Computed values

Task: estimate the PBEsol result for cubic ordered Sn₀.₅Ge₀.₅ (space group F4̄3m).
Answer: unit cell volume (8 atoms) 228.0 Å³

Q: What does GFN1-xTB (tight binding) give for orthorhombic Al₂Ga₂P₃As (space group Amm2)?
A: The unit cell volume is 352.5 Å³ and the number of atoms in the cell is 16.

Task: estimate the rVV10 result for trigonal FePb₂C₆P₆ (space group P3̄).
Answer: unit cell volume (Z = 1) 346.5 Å³

Task: estimate the PET-OMat-S (machine-learned potential) result for rhombohedral CaTi₄S₈ (space group R3̄m).
Answer: unit cell volume (hexagonal axes) 830.7 Å³, number of atoms in the cell 39 and volume per atom 21.30 Å³

Task: estimate the HSE06 result for triclinic Pb₄Sn₂Mg₂Te₇S (space group P1).
Answer: unit cell volume 500.1 Å³ and number of atoms in the cell 16

Task: estimate the r2SCAN result for hexagonal Sc₃RuGa₂Al₃ (space group P6̄2m).
Answer: unit cell volume (Z = 1) 158.1 Å³ and volume per atom 17.57 Å³

Task: estimate the PBEsol result for rhombohedral TaZrW₂C₃ (space group R3m).
Answer: unit cell volume (hexagonal axes) 253.7 Å³, number of atoms in the cell 21 and volume per atom 12.08 Å³

Q: What does r2SCAN give for hexagonal DyPdTl (space group P6̄2m)?
A: The unit cell volume is 197.4 Å³, the number of formula units Z is 3 and the volume per atom is 21.93 Å³.

Q: What does r2SCAN+rVV10 give for monoclinic C₁₂H₆O₂S₂ (space group P2₁/c)?
A: The unit cell volume (Z = 2) is 481.8 Å³.

Q: What does r2SCAN+rVV10 give for cubic Cs₂AuInBr₆ (space group Fm3̄m)?
A: The unit cell volume (40 atoms) is 1312 Å³.

Q: What does r2SCAN give for tetragonal Ba₂Ca₂Ag₄TeS₃F₄ (space group I4mm)?
A: The unit cell volume (32 atoms) is 645.3 Å³.

Task: estimate the r2SCAN result for rhombohedral BiGaTe₂ (space group R3m).
Answer: unit cell volume (hexagonal axes) 407.5 Å³ and number of formula units Z 3

Q: What does r2SCAN give for RhZr2N2Se2 (space group R-3m)?
A: The unit cell volume (hexagonal axes, Z = 3) is 332.8 Å³ and the volume per atom is 15.85 Å³.

Q: What does SCAN give for orthorhombic InGaPAs (space group Pmn2₁)?
A: The unit cell volume is 192.3 Å³ and the number of atoms in the cell is 8.

Task: estimate the SCAN result for rutile tungsten(IV) oxide.
Answer: unit cell volume 65.98 Å³, number of formula units Z 2 and volume per atom 11.00 Å³

Task: estimate the SevenNet-0+D3(BJ) (machine-learned potential) result for YSc3In4Al4N12 (space group P3m1).
Answer: unit cell volume (24 atoms) 266.2 Å³ and volume per atom 11.09 Å³

Q: What does PBE+D3(BJ) give for In2SeS (space group P-6m2)?
A: The unit cell volume is 220.0 Å³ and the number of formula units Z is 2.

Q: What does PBEsol give for tetragonal TiTaMoAl (space group P4mm)?
A: The unit cell volume is 64.21 Å³, the number of formula units Z is 1 and the volume per atom is 16.05 Å³.

Q: What does rMS-RPBEl give for trigonal KInW₂O₈ (potassium indium double tungstate) (space group P3̄m1)?
A: The unit cell volume is 241.4 Å³, the number of atoms in the cell is 12 and the volume per atom is 20.12 Å³.

Task: estimate the PET-OMAD-S+D3(BJ) (machine-learned potential) result for C22F14 (space group C2/m).
Answer: unit cell volume 920.8 Å³ and number of atoms in the cell 72

Task: estimate the r2SCAN result for orthorhombic NaNbON (space group Pbcm).
Answer: unit cell volume 217.9 Å³ and number of formula units Z 4

Q: What does r2SCAN give for tetragonal BaPdGe₃ (space group I4mm)?
A: The unit cell volume (Z = 2) is 218.0 Å³ and the volume per atom is 21.80 Å³.

Q: What does LDA give for RbAuCl4 (space group C2/c)?
A: The unit cell volume (Z = 4) is 624.2 Å³.

Task: estimate the WC result for tetragonal CaYNO (space group P4/mmm).
Answer: unit cell volume 55.90 Å³, number of formula units Z 1 and volume per atom 13.98 Å³